We ran AFQMC on the volume (against r2SCAN) on rock-salt scandium nitride [Fm-3m] and found that its relative AFQMC correction to the equilibrium volume is -0.5 %.
We ran AFQMC on the volume (against r2SCAN) on antiperovskite Sr3SbN [Pm-3m] and found that its relative AFQMC correction to the equilibrium volume is -0.9 %.